DFT results

Hf$_3$Rh$_4$Ge$_2$Si$_2$ (Immm); r²SCAN; reflectance (450 nm): 51 %; reflectance (550 nm): 50 %; reflectance (633 nm): 51 %; reflectance (650 nm): 51 %
V$_2$BC (Cmcm); r²SCAN; reflectance (450 nm): 46 %; reflectance (550 nm): 52 %; reflectance (633 nm): 58 %; reflectance (650 nm): 59 %
Y2MnZnC (P4/mmm); r²SCAN; reflectance (450 nm): 47 %; reflectance (550 nm): 49 %; reflectance (633 nm): 48 %; reflectance (650 nm): 47 %
Ag3Au4In (I4/mmm); r²SCAN; reflectance (450 nm): 60 %; reflectance (550 nm): 77 %; reflectance (633 nm): 83 %; reflectance (650 nm): 85 %
copper manganese oxide (CuMn$_3$O$_8$) (R$\bar{3}$m); r²SCAN+U+rVV10; reflectance (450 nm): 30 %; reflectance (550 nm): 22 %; reflectance (633 nm): 24 %; reflectance (650 nm): 24 %
Ca$_2$Ag$_3$InGa$_4$ intermetallic (P$\bar{4}$m2); r²SCAN; reflectance (450 nm): 48 %; reflectance (550 nm): 55 %; reflectance (633 nm): 65 %; reflectance (650 nm): 68 %
Hf$_5$Ni$_2$Ir intermetallic (I4/mcm); r²SCAN; reflectance (450 nm): 49 %; reflectance (550 nm): 53 %; reflectance (633 nm): 55 %; reflectance (650 nm): 55 %
PdNTe (P2$_1$/c); r²SCAN+rVV10; reflectance (450 nm): 32 %; reflectance (550 nm): 46 %; reflectance (633 nm): 51 %; reflectance (650 nm): 51 %
Ag$_3$GeI$_2$F$_6$ (C2/m); r²SCAN; reflectance (450 nm): 8 %; reflectance (550 nm): 6 %; reflectance (633 nm): 7 %; reflectance (650 nm): 7 %
La$_7$Ni$_{16}$ intermetallic (I$\bar{4}$2m); r²SCAN; reflectance (450 nm): 54 %; reflectance (550 nm): 54 %; reflectance (633 nm): 54 %; reflectance (650 nm): 54 %
Pd$_6$SiBi$_2$ (Immm); r²SCAN; reflectance (450 nm): 53 %; reflectance (550 nm): 57 %; reflectance (633 nm): 62 %; reflectance (650 nm): 63 %
Zr$_4$CSb$_2$As (P$\bar{3}$m1); r²SCAN; reflectance (450 nm): 46 %; reflectance (550 nm): 51 %; reflectance (633 nm): 55 %; reflectance (650 nm): 54 %
Y3Pt2AuIn3 (P-62m); r²SCAN; reflectance (450 nm): 49 %; reflectance (550 nm): 56 %; reflectance (633 nm): 52 %; reflectance (650 nm): 51 %
Ti2Rh5Ga (Pbam); r²SCAN; reflectance (450 nm): 63 %; reflectance (550 nm): 60 %; reflectance (633 nm): 59 %; reflectance (650 nm): 58 %
Sc4CNS2 (P2/m); r²SCAN; reflectance (450 nm): 31 %; reflectance (550 nm): 31 %; reflectance (633 nm): 25 %; reflectance (650 nm): 23 %
tungsten boride (W$_3$B$_2$) (Immm); r²SCAN; reflectance (450 nm): 51 %; reflectance (550 nm): 56 %; reflectance (633 nm): 60 %; reflectance (650 nm): 61 %